Compound	Symmetry	Case	Functional	Result
Ca2MgF6	P42/mnm	-	DFT-r2SCAN	isochoric molar heat capacity at 50 K 32.4 J/(mol K); isochoric molar heat capacity at 100 K 89.1 J/(mol K); isochoric molar heat capacity at 200 K 162.0 J/(mol K); isochoric molar heat capacity at 298 K 191.7 J/(mol K); isochoric molar heat capacity at 600 K 215.1 J/(mol K); isochoric molar heat capacity at 1000 K 221.4 J/(mol K)
VSb2	I4/mcm	-3% equibiaxial strain in (110), other strain components zero	PBEsol+DMFT	electronic specific-heat coefficient γ 8.409 mJ/(mol K²)
CaNi4Zn	F-43m	-	DFT-r2SCAN	E_hull 70 meV/atom; cohesive energy 3.79 eV per atom; electronic density of states at the Fermi level N(EF) 1.00 per eV per atom; bare electronic specific heat coefficient γ 14.22 mJ/(mol K²); volumetric mass density 7.04 g/cm^3
RhCu	R-3m	-	PBEsol+DMFT	electronic specific-heat coefficient γ 7.948 mJ/(mol K²)
BaSrCo2Ga2Sn4	Amm2	cell parameters taken from BaSrPt2Ga2Sn4	PBEsol+DMFT	electronic specific-heat coefficient γ 23.18 mJ/(mol K²)
Ni5RhSe12	C2/m	-	r²SCAN+rVV10	E_hull 15 meV/atom; cohesive energy 3.85 eV per atom; electronic density of states at the Fermi level N(EF) 0.21 per eV per atom; bare electronic specific heat coefficient γ 9.0 mJ/(mol K²); volumetric mass density 6.56 g/cm^3
Ti2RhAu	I4/mmm	-	DFT-r2SCAN	E_hull 69 meV/atom; cohesive energy 5.14 eV per atom; electronic density of states at the Fermi level N(EF) 0.73 per eV per atom; bare electronic specific heat coefficient γ 6.88 mJ/(mol K²); volumetric mass density 10.54 g/cm^3; formation energy with SOC -0.603 eV per atom
ScCrIr4Ga2	P4/mmm	-	DFT-r2SCAN	E_hull 0.0 meV/atom; cohesive energy 5.84 eV per atom; electronic density of states at the Fermi level N(EF) 0.33 per eV per atom; bare electronic specific heat coefficient γ 6.24 mJ/(mol K²); volumetric mass density 14.47 g/cm^3; formation energy with SOC -0.608 eV per atom
Ba8NiPdAu2	P2/m	-	DFT-r2SCAN	E_hull 27 meV/atom; cohesive energy 3.03 eV per atom; electronic density of states at the Fermi level N(EF) 0.55 per eV per atom; bare electronic specific heat coefficient γ 15.5 mJ/(mol K²); volumetric mass density 4.96 g/cm^3; formation energy with SOC -0.373 eV per atom
Sc4RuPt3	P4/mmm	-	DFT-r2SCAN	E_hull 16 meV/atom; cohesive energy 6.10 eV per atom; electronic density of states at the Fermi level N(EF) 0.46 per eV per atom; bare electronic specific heat coefficient γ 8.72 mJ/(mol K²); volumetric mass density 10.4 g/cm^3; formation energy with SOC -1.143 eV per atom
SrCa(O2)2	C2	-	r²SCAN, harmonic	edge wavenumber ratio ν_high/ν_low for the first gap in the r2SCAN lattice vibration spectrum (1 in the absence of a gap) 1.86; zero-point vibrational energy (ZPVE) from the r2SCAN meta-GGA 57.6 meV/atom; vibrational entropy S_vib at 298 K (r2SCAN) 133.8 J/(mol K)
Zr3Ti2Ga3	P63/mcm	-	DFT-r2SCAN	E_hull 0.0 meV/atom; cohesive energy 4.96 eV per atom; electronic density of states at the Fermi level N(EF) 0.62 per eV per atom; bare electronic specific heat coefficient γ 11.76 mJ/(mol K²); volumetric mass density 6.43 g/cm^3